DFT results

## La3Si6N11 (P4bm), electrons
r2SCAN+SOC results
Seebeck coefficient (1e+18 cm⁻³ doping, 600 K): -763 uV/K
Seebeck coefficient (1e+19 cm⁻³ doping, 600 K): -565 uV/K
Seebeck coefficient (1e+20 cm⁻³ doping, 600 K): -367 uV/K
Seebeck coefficient (1e+21 cm⁻³ doping, 600 K): -168 uV/K

## BaB₂PbO₆ (No. 148), biaxially strained by +3% in the (101̄0) plane, cell otherwise fixed
WC results
computed energy gap: 1.7 eV

## InNbS₂ (No. 187)
r2SCAN results
mean interband ε″ (800–2500 nm): 28

## Y₂FeRu₃ (No. 166)
r2SCAN results
bulk modulus: 152 GPa

## LaIn(AsO₄)₂ (No. 82)
r2SCAN results
band gap Eg neglecting spin-orbit coupling (r2SCAN): 2.66 eV

## Bi₃InSe₆ (No. 160), electrons
r2SCAN+SOC results
remark: The undoped crystal's own electrons and holes change the coefficient by 10 μV/K or more up to 10¹⁹ per cm³ at 600 K and up to 10¹⁹ at 900 K, and the second set's often at heavier doping and lower temperature too. Those values hang on the gap, and on giving electrons and holes the same relaxation time. r2SCAN usually makes a gap too narrow. HSE06 gives these bands a gap of 0.29 eV
Seebeck coefficient (1e+18 cm⁻³ doping, 300 K): -291 uV/K
Seebeck coefficient (1e+19 cm⁻³ doping, 300 K): -130 uV/K
Seebeck coefficient (1e+20 cm⁻³ doping, 300 K): -24 uV/K

## MoSeS (molybdenum sulfide selenide) (No. 187)
r2SCAN+SOC results
remark: The undoped crystal's own electrons and holes change the coefficient by 10 μV/K or more up to 10¹⁸ per cm³ at 600 K and up to 10¹⁹ at 900 K, and the second set's often at heavier doping and lower temperature too. Those values hang on the gap, and on giving electrons and holes the same relaxation time. r2SCAN usually makes a gap too narrow. HSE06 gives these bands a gap of 0.97 eV
thermoelectric power of the undoped crystal at 900 K with density-of-states scattering: -95 uV/K

## LiNiIn₂(210) surface (No. 225), nonmagnetic calculation
r2SCAN+rVV10 results
work function Φ: 3.5 eV